DFT results

compound, space group, functional, remark, result
MnO₁₂V₅, C2, r2SCAN+U and HSE06, signs depend on the cell's orientation, e14 coefficient 0.01 C m⁻²; e16 coefficient -0.20 C m⁻²; e21 coefficient -0.19 C m⁻²; e22 coefficient -0.34 C m⁻²; e23 coefficient -0.02 C m⁻²; e25 coefficient 0.09 C m⁻²
AsCaSeY, R3m, r2SCAN+rVV10 and r2SCAN, signs depend on the cell's orientation, e15 coefficient -0.13 C m⁻²; e22 coefficient 0.08 C m⁻²; e31 coefficient -0.01 C m⁻²; e33 coefficient 0.07 C m⁻²